Calculated properties

With r²SCAN, we obtain for ilmenite AgSbO3 (space group R-3) (remark: elastically unstable) a stiffness coefficient c11 of 208 GPa, a stiffness coefficient c12 of 114 GPa, a stiffness coefficient c13 of 67.8 GPa, a stiffness coefficient c33 of 115 GPa, a stiffness coefficient c44 of -4.8 GPa and a stiffness coefficient c14 of 3.3 GPa.
With r²SCAN, we obtain for ruthenium oxide (RuO₂) (space group P2₁/c) a stiffness coefficient c46 of -14.1 GPa.
With r²SCAN, we obtain for strontium oxyorthosilicate (Sr₃SiO₅) (space group P4/ncc) a stiffness coefficient c11 of 115 GPa, a stiffness coefficient c12 of 3.3 GPa, a stiffness coefficient c13 of 53.9 GPa, a stiffness coefficient c33 of 156 GPa, a stiffness coefficient c44 of 64.7 GPa and a stiffness coefficient c66 of 46.7 GPa.
Calculations on Zn₅Te₄Se (space group P3m1) with r2SCAN+rVV10 yield a stiffness coefficient c11 of 89.8 GPa, a stiffness coefficient c12 of 40.4 GPa, a stiffness coefficient c13 of 29.7 GPa, a stiffness coefficient c33 of 109 GPa, a stiffness coefficient c44 of 20.7 GPa and a stiffness coefficient c14 of 0.3 GPa.
With r²SCAN, we obtain for 2H-copper indium oxide a stiffness coefficient c11 of 190 GPa, a stiffness coefficient c12 of 81.0 GPa, a stiffness coefficient c13 of 110 GPa, a stiffness coefficient c33 of 349 GPa and a stiffness coefficient c44 of 19.0 GPa.
Calculations on Ga₃Pd₄Ba₂Si (space group P4̄m2) with r²SCAN yield a stiffness coefficient c11 of 111 GPa, a stiffness coefficient c12 of 55.9 GPa, a stiffness coefficient c13 of 57.4 GPa, a stiffness coefficient c33 of 74.7 GPa, a stiffness coefficient c44 of 31.8 GPa and a stiffness coefficient c66 of 3.7 GPa.
Calculations on ZnSr₂F₆ (space group P2₁/c) with r²SCAN yield a stiffness coefficient c46 of 2.4 GPa.
With r²SCAN, we obtain for Cu₅PtMg₆ (space group Cmmm) a stiffness coefficient c11 of 161 GPa, a stiffness coefficient c12 of 19.3 GPa, a stiffness coefficient c13 of 72.9 GPa, a stiffness coefficient c22 of 159 GPa, a stiffness coefficient c23 of 72.9 GPa and a stiffness coefficient c33 of 108 GPa.
With r2SCAN+rVV10, we obtain for C₅H₅NO₃SZn (space group P2₁/c) a stiffness coefficient c44 of 7.5 GPa, a stiffness coefficient c55 of 13.5 GPa, a stiffness coefficient c66 of 9.6 GPa, a stiffness coefficient c15 of -2.8 GPa, a stiffness coefficient c25 of -0.2 GPa and a stiffness coefficient c35 of -11.0 GPa.
Calculations on C6H9N5O4 (space group P-1) with r2SCAN+rVV10 yield a stiffness coefficient c44 of 10.3 GPa, a stiffness coefficient c55 of 12.6 GPa, a stiffness coefficient c66 of 9.4 GPa, a stiffness coefficient c14 of -4.8 GPa, a stiffness coefficient c15 of -2.8 GPa and a stiffness coefficient c16 of 8.3 GPa.
With r2SCAN+rVV10, we obtain for C12H13N3O (space group P-1) a stiffness coefficient c45 of -0.1 GPa, a stiffness coefficient c46 of -2.0 GPa and a stiffness coefficient c56 of -1.0 GPa.
With r²SCAN, we obtain for La₂GeSi₃ (space group Imm2) a stiffness coefficient c11 of 115 GPa, a stiffness coefficient c12 of 42.4 GPa, a stiffness coefficient c13 of 67.3 GPa, a stiffness coefficient c22 of 113 GPa, a stiffness coefficient c23 of 70.8 GPa and a stiffness coefficient c33 of 122 GPa.
With r²SCAN, we obtain for IrTe2 (space group C2/m) a stiffness coefficient c46 of 3.4 GPa.
With r²SCAN, we obtain for Pt₅TiMg₄ (space group P4/mmm) a stiffness coefficient c11 of 235 GPa, a stiffness coefficient c12 of 76.0 GPa, a stiffness coefficient c13 of 122 GPa, a stiffness coefficient c33 of 180 GPa, a stiffness coefficient c44 of 88.0 GPa and a stiffness coefficient c66 of 62.2 GPa.
With r²SCAN, we obtain for Ag₂Pd₄Ba₃ (space group C2/m) a stiffness coefficient c11 of 75.0 GPa, a stiffness coefficient c12 of 30.7 GPa, a stiffness coefficient c13 of 37.7 GPa, a stiffness coefficient c22 of 103 GPa, a stiffness coefficient c23 of 44.4 GPa and a stiffness coefficient c33 of 83.0 GPa.
With r²SCAN, we obtain for Sr2AgGe2Si (space group Fmmm) a stiffness coefficient c11 of 146 GPa, a stiffness coefficient c12 of 20.0 GPa, a stiffness coefficient c13 of 39.8 GPa, a stiffness coefficient c22 of 85.6 GPa, a stiffness coefficient c23 of 19.0 GPa and a stiffness coefficient c33 of 146 GPa.